With r²SCAN, we obtain for Cu₇LaO₁₂ [Im-3] (at 300 K) an isotopically pure lattice thermal conductivity of 19 W/(m K), an isochoric heat capacity of 3.27 MJ/(m³ K), a heat capacity weighted anharmonic linewidth percent of frequency of 0.88 and a cubic forces at classical thermal displacements percent of harmonic of 14. Calculations on A-site-ordered perovskite Fe₄Cu₃NdO₁₂ (at 300 K) with r²SCAN+U yield an isotopically pure lattice thermal conductivity of 11 W/(m K), an isochoric heat capacity of 3.14 MJ/(m³ K), a heat capacity weighted anharmonic linewidth percent of frequency of 1.6 and a cubic forces at classical thermal displacements percent of harmonic of 14.